At the r2SCAN+rVV10 shifted to the HSE06 gap level, La3SbSe6 (Cmc21) shows a theoretical absorption onset relative to the band gap of 0.07 eV, a direct optical absorption onset E_onset at 10 μm⁻¹ of 1.97 eV, a linear absorption coefficient (direct transitions, 589 nm) of 10 per μm and a theoretical maximum power conversion efficiency of a 0.5 μm thick solar cell from direct absorption of 26.6 %.
According to r²SCAN, monoclinic Li3 Pu1 S6 Ti2 (No. 12) has a theoretical E_g^SOC of 0.00 eV.
According to HSE, trigonal ordered Ga2.5Al0.5NP2 (No. 156) (remark: doubtful: it includes the strain energy of another functional's geometry) has an E_form of -0.33 eV/atom.
At the r2SCAN+rVV10 level, the (100) surface of BiInS2 (P21/m) shows a γ_surf of 0.38 J/m2.
At the r2SCAN+rVV10 level, non-crystalline Hf32.7Si5.8O30.8N30.8 (remark: a learned potential made the glass) shows a density ρ of 9.20 g/cm3.
At the r²SCAN level, WTaPt2 (C2/m) shows an a of 5.531 Å, a cell parameter along the b axis of 8.223 Å, a c of 2.769 Å, a density ρ of 19.91 g/cm3, a mean nearest-neighbour distance of 2.766 Å and a mean separation ⟨d⟩ between tantalum and its 12 closest neighbors of 2.814 Å.
At the r²SCAN level, TaRh8 (I4/mmm) shows an ε″ (interband, 3 eV) of 27 and an ε″ (interband, 5 eV) of 6.1.
In the lab, NdAlO3 (R-3c) shows a density of 7030 kg/m³. At the r²SCAN level, orthorhombic NdAlO3 (neodymium aluminum oxide) (No. 74) shows a density ρ of 6.87 g/cm3 and an energy above the lowest-energy combination of other phases of -74 meV/atom.